Simulation summary

r2SCAN run on trigonal Nb8V3N12 in P-31m, No. 162 finished: site magnetic moment (max.) = 1.52 μ_B, μ_0M = 0.00 T, unsigned degree of spin polarisation at E_F = 0.00 %, FM stabilisation energy against the most favourable competing order = -93 meV per magnetic atom
r²SCAN+rVV10 shifted to the HSE06 gap run on monoclinic Pb3Se2At2 in C2/m, No. 12 finished: n(0) = 3.21, electronic dielectric constant = 10.3, refractive index at 589 nm = 4.04, long-wavelength Δn = 0.168, 589 nm birefringence = 0.350, optical absorption edge at 1 μm⁻¹ (direct transitions only) = 1.72 eV
r2SCAN run on tetragonal MnNiRuZn in P4mm, No. 99 finished: spectral reflectance R(λ) at 450 nm = 53 %, spectral reflectance R(λ) at 550 nm = 59 %, spectral reflectance R(λ) at 633 nm = 60 %, spectral reflectance R(λ) at 650 nm = 61 %
r2SCAN run on hexagonal Hf3Zr3ZnBi2 in P-62m, No. 189 finished: real relative permittivity (n² − k²) at 633 nm = 4.4, imaginary part of the dielectric function at 633 nm = 20
r2SCAN run on orthorhombic NiSi in Pmmn, No. 59 finished: elastic modulus c44 = 138 GPa, elastic modulus c55 = 128 GPa, elastic modulus c66 = 128 GPa
r2SCAN run on monoclinic La2Mg3Ru2 in C2/m, No. 12 finished: bandwidth of hyperbolic dispersion = 0.00 eV, avg. Im ε_inter for λ from 800 to 2500 nm = 41
HSE06 run on LuNb0.75Ta0.25O4 in C2/c, random alloy finished: theoretical E_g^SOC = 5.22 eV, theoretical E_g^dir = 5.37 eV, theoretical bandgap bowing coefficient b = 0.63 eV
r2SCAN run on tetragonal Y2ScAu2 in P4/mbm, No. 127 finished: μ_0M = 0.14 T, spin polarization of the density of states at the Fermi level = 7 %